crystal, space group, method, formation energy from the elements [eV atom⁻¹]
MgNbIrCu, F-43m, r2SCAN meta-GGA, -0.28